Crystal & Space group & Method & Result \\
\hline
SrGa3Ge & I4mm & DFT (LDA) & unit cell volume 203.0 Å³; number of atoms in the cell 10 \\
BaNi2SbAs & I4mm & hybrid DFT (HSE06) & cell volume V (Z = 2) 216.7 Å³ \\
Ca2Ge3O8 & C2/m & SevenNet-l3i5 (machine-learned potential) & unit cell volume (Z = 2) 314.9 Å³ \\
Sr3NiO4 & C2/m & r2SCAN+U & conventional cell volume (Z = 6) 714.7 Å³; volume per atom 14.89 Å³ \\